DFT results

[PBEsol] V2AsC MAX phase: unit cell volume (Z = 2) = 92.19 Å³